DFT results

| Formula | Symmetry | Method | Result |
|---|---|---|---|
| In3Ga3AsP5 | Cm, no. 8 | MACE-MPA-0 (machine-learned potential) | unit cell volume (24 atoms) 583.4 Å³ |
| germanium | I41/amd, no. 141 | GFN1-xTB (tight binding) | unit cell volume 97.55 Å³; number of atoms in the cell 4 |